r2SCAN run on Sr3PtAu2 (space group Cmmm) finished: interband ε2 at 3 eV = 7.4, interband ε2 at 5 eV = 4.4
r2SCAN run on PtLi₂ (space group P6/mmm) finished: interband ε2 at 3 eV = 13, interband ε2 at 5 eV = 3.5